SnY$_2$Te$_4$ (P1), P1 ordering
functional: r2SCAN
electron effective mass m*: 0.65 m₀